First-principles data

AgCu2Ga2 in #127 by r2SCAN → length of lattice vector a 7.247 angstrom, c-axis length 2.743 angstrom
Si0.075Hf0.925O2 in #14, random mixed crystal by HSE06 → computed band gap 5.7 eV
Fe5Si2B in #140, neutral missing Si atom (v_Si), Si-rich chemical potentials by r2SCAN (remark: ends as Fe on Si's site beside a vacancy of Fe) → defect formation energy (no ionic relaxation) 2.60 eV, change in total magnetization 1.7 μ_B
Ca3Mg in P63/mmc by r2SCAN → plasma frequency ωp 3.36 eV, square root of the mean-square Fermi velocity 3.73 ×10⁵ m/s, ρλ 17.7 ×10⁻¹⁶ Ω m², minimum plasma frequency 3.01 eV, largest principal plasma frequency 3.52 eV, resistivity–mean free path product along the best axis 16.5 ×10⁻¹⁶ Ω m²
amorphous SbSe (atomic ratio Sb:Se = 10:90) by r2SCAN+rVV10 (remark: a learned potential made the glass) → harmonic specific heat at 500 K 0.295 J/g·K, harmonic specific heat at 600 K 0.296 J/g·K
Cs6Pb5InBr18(232) slab in #1 by r2SCAN+rVV10 (remark: perhaps lowered by a distortion) → specific surface energy 0.2 J/m²
amorphous Sn75Ga13Zn12 oxide by r2SCAN+rVV10 (remark: a learned potential made the glass) → ρ 6.34 g/cm3
Zr3Ni4Bi2Sb2 in #121, electron transport by HSE06 with spin–orbit coupling → Seebeck coefficient (1e+18 cm⁻³ doping, 300 K) -503 μV K⁻¹, Seebeck coefficient (1e+19 cm⁻³ doping, 300 K) -312 μV K⁻¹, Seebeck coefficient (1e+20 cm⁻³ doping, 300 K) -145 μV K⁻¹, Seebeck coefficient (1e+21 cm⁻³ doping, 300 K) -50 μV K⁻¹
V4NiGa in Cmmm by PBEsol → Debye temperature (elastic) 467.4 K
Tl3VO4 in Imm2 by r2SCAN → stiffness coefficient c11 66.9 GPa, stiffness coefficient c12 22.8 GPa, stiffness coefficient c13 17.3 GPa, stiffness coefficient c22 47.0 GPa, stiffness coefficient c23 18.0 GPa, stiffness coefficient c33 30.7 GPa
Cu6HfWTe4Se4 in #216 by r2SCAN → net spin moment 0.0 μB/atom
Ag3Al5 in #38 by AM05 → atomic volume 16 Å3/atom
Y6RuCu5 in #65 by r2SCAN → Y 4d PDOS at EF (states/eV/Y atom) 0.81, Ru 4d PDOS at EF (states/eV/Ru atom) 0.47, Cu 3d PDOS at EF (states/eV/Cu atom) 0.12
PdV2Se2S4 in #12 by r2SCAN+rVV10 → worst-axis ρ0λ 387 ×10⁻¹⁶ Ω m²
Cs2SnBr2Cl2 in I4/mmm by r2SCAN+rVV10 → shortest Sn–Cl bond length 2.75 angstrom, shortest Sn–Br bond length 2.95 angstrom, shortest Cs–Br bond length 3.56 angstrom
CeNdOsI in R3m by r2SCAN+rVV10 → shortest Ce–Os bond length 2.67 angstrom, shortest Nd–Os bond length 2.91 angstrom, shortest Nd–I bond length 3.45 angstrom
Sc4AsTe3 in #65 by r2SCAN → dω/dP of the highest-frequency phonon 4.2 cm-1/GPa, mode Grüneisen parameter of the highest-frequency phonon 1.20, lowest Grüneisen parameter among modes from 50 cm-1 upward 0.1, K 70 GPa
amorphous silicon zirconium oxide (Si0.83Zr0.17O2) by r2SCAN+rVV10 (remark: a learned potential made the glass; this method failed its lab check; its conductivities tend to be low) → harmonic Allen-Feldman heat conductivity at 300 K 0.828 W/m·K, thermal diffusivity κ/(ρc) at 300 K 0.477 mm²/s
KCd4As3 in R-3m, holes by r2SCAN with spin–orbit coupling (remark: The undoped crystal's own electrons and holes change the coefficient by 10 μV/K or more up to 10¹⁹ per cm³ at 300 K, up to 10²⁰ at 600 K and up to 10²⁰ at 900 K, and the second set's often at heavier doping and lower temperature too. Those values, of which some even have their sign reversed, hang on the gap, and on giving electrons and holes the same relaxation time. r2SCAN usually makes a gap too narrow) → maximum PF/τ at 300 K 4.0 ×10¹⁰ W/(m K² s), maximum PF/τ at 600 K 13 ×10¹⁰ W/(m K² s), maximum PF/τ at 900 K 26 ×10¹⁰ W/(m K² s)
HgGa2Se2 in #187 by evGW0 → computed band gap 2.5 eV
Ga3AlP3Sb in #38 by PBEsol → lowest zone-centre optic mode frequency (negative when imaginary) 47.47 cm^-1
film of tetragonal CdSnP2(100) on tetragonal MgGeP2(001) by r2SCAN+rVV10 → W_sep 2.58 J/m², shortest interatomic distance across the interface 2.28 angstrom, interface dipole energy -0.01 eV
Ir2Si contact to SiGe(110) by r2SCAN with HSE06 band edges → n-type barrier height 0.818 eV, p-type barrier height 0.217 eV
BiScSe3 in R3m by r2SCAN+rVV10 → me* in the ab plane 0.78 m0, electron effective mass along the c axis 0.96 m0